Computed values

## BeZnTe2 in Pna21, orthorhombic
r²SCAN results
remark: signs depend on the cell's orientation
NLO coefficient d33: -34.5 pm/V
NLO coefficient d32: 11.5 pm/V
NLO coefficient d31: 10.4 pm/V

## ordered Ge0.25Si0.75 in P-4m2, tetragonal
r²SCAN results
remark: signs depend on the cell's orientation
NLO coefficient d31: 1.51 pm/V

## gamma-Zr(H2PO4)(PO4)·2H2O
r²SCAN results
remark: signs depend on the cell's orientation
NLO coefficient d22: 0.43 pm/V
NLO coefficient d16: -0.17 pm/V
NLO coefficient d14: 0.04 pm/V
NLO coefficient d23: -0.01 pm/V

## ordered SiTe0.5Se1.5 in Cm, monoclinic
r²SCAN results
remark: signs depend on the cell's orientation
NLO coefficient d33: 4.07 pm/V
NLO coefficient d11: 3.72 pm/V
NLO coefficient d32: 2.27 pm/V
NLO coefficient d13: 1.81 pm/V
NLO coefficient d31: 0.43 pm/V
NLO coefficient d12: -0.01 pm/V

## ZnSr2TeS5 in Cmc21, orthorhombic
r²SCAN results
remark: signs depend on the cell's orientation
NLO coefficient d31: -60.3 pm/V
NLO coefficient d33: -31.8 pm/V
NLO coefficient d32: -2.05 pm/V

## κ-gallium(III) oxide in Pna21, orthorhombic
r²SCAN results
remark: signs depend on the cell's orientation
NLO coefficient d33: 0.41 pm/V
NLO coefficient d32: -0.24 pm/V
NLO coefficient d31: -0.22 pm/V

## Zn2AsPO7 in Cm, monoclinic
r²SCAN results
remark: signs depend on the cell's orientation
NLO coefficient d33: -1.17 pm/V
NLO coefficient d31: 1.16 pm/V
NLO coefficient d13: -0.52 pm/V
NLO coefficient d11: 0.38 pm/V
NLO coefficient d12: 0.13 pm/V
NLO coefficient d32: -0.10 pm/V

## tin(II) chloride phosphate in Ama2, orthorhombic
r²SCAN results
remark: signs depend on the cell's orientation
NLO coefficient d33: -1.46 pm/V
NLO coefficient d31: -1.04 pm/V
NLO coefficient d32: -0.52 pm/V

## lead(II) formate in P212121, orthorhombic
r²SCAN results
remark: signs depend on the cell's orientation
NLO coefficient d14: 0.14 pm/V

## GaInZnSe2S2 in P1, triclinic
r²SCAN results
remark: signs depend on the cell's orientation
NLO coefficient d14: 25.1 pm/V
NLO coefficient d31: -3.77 pm/V
NLO coefficient d32: 2.90 pm/V
NLO coefficient d23: 2.85 pm/V
NLO coefficient d16: -2.25 pm/V
NLO coefficient d11: 2.03 pm/V

## AlGaMgTe3Se in P1, triclinic
r²SCAN results
remark: signs depend on the cell's orientation
NLO coefficient d16: -5.36 pm/V
NLO coefficient d23: 4.03 pm/V
NLO coefficient d12: 2.37 pm/V
NLO coefficient d33: 0.22 pm/V

## InBi3S6 in R3m, rhombohedral
r²SCAN results
remark: signs depend on the cell's orientation
NLO coefficient d22: -11.7 pm/V
NLO coefficient d31: 7.57 pm/V
NLO coefficient d33: 6.41 pm/V